DFT results

| formula | symmetry | theory | result |
|---|---|---|---|
| NaTlFe2I8 | C2/m | r2SCAN+U+rVV10 | hole mass (along b) 2.5 m_e; hole mass (at 17° from [10−1]) 4.4 m_e; hole mass (at 21° from the normal to the ab plane) 6.8 m_e |
| triclinic C23H32O6 | P1 | r2SCAN+rVV10 | hole mass (at 8° from [110]) 8.2 m_e; hole mass (at 10° from [1−10]) 24 m_e |
| RbNpS2 | P63/mmc | r2SCAN+rVV10 | hole mass (in the ab plane) 0.74 m_e; hole mass (along c) 9.0 m_e |
| monoclinic Fe1 K1 O4 P1 | P21/c | r2SCAN+U | hole mass (along c) 29 m_e |